{"formula": "CaVO₂", "sg": "R3̄m", "xc": "r²SCAN+rVV10", "volume of the unit cell (hexagonal axes) [Å³]": 136.1, "number of formula units Z": 3}
{"formula": "LiCu₂Ge", "sg": "Fm3̄m", "xc": "AM05", "unit cell volume (Z = 4) [Å³]": 195.6}
{"formula": "MoCo₃", "sg": "Pm3̄m", "xc": "EAM (force field)", "conventional cell volume (4 atoms) [Å³]": 49.29, "volume per atom [Å³]": 12.32}
{"formula": "RbCrF₃", "sg": "C2/m", "xc": "HSE", "cell volume [Å³]": 373.7, "number of formula units Z": 4}
{"formula": "zinc-blende GaP", "sg": "F-43m", "xc": "GFN1-xTB (tight binding)", "unit cell volume (Z = 4) [Å³]": 180.3}
{"formula": "FeCo₃", "sg": "I4/mmm", "xc": "r²SCAN", "volume of the unit cell [Å³]": 88.40, "number of atoms in the cell": 8, "volume per atom [Å³]": 11.05}
{"formula": "C₁₄H₁₄N₄O₆", "sg": "P1̄", "xc": "rVV10", "cell volume V [Å³]": 334.6, "number of formula units Z": 1}
{"formula": "Fr₃Cu₃Sb₂", "sg": "R3̄m", "xc": "GGA-PBEsol", "unit cell volume (hexagonal axes, 24 atoms) [Å³]": 828.1}